Simulation summary

| Crystal | Symmetry | Functional | Width of the photon-energy range with indefinite permittivity [eV] | Chroma √(a*² + b*²) | CIE L* | Color coordinate a* | Colour coordinate b* | Plasma energy (minimum over polarisation directions) [eV] |
|---|---|---|---|---|---|---|---|---|
| potassium zirconium sulfide KZr5S8 | C2/m | r²SCAN | 0.00 | 16 | 47.7 | 7 | -14 | 0.97 |
| tin tantalum sulfide SnTaS2 | P63/mmc | r2SCAN+rVV10 | 0.67 | 11 | 70 | 8 | 7 | 2.34 |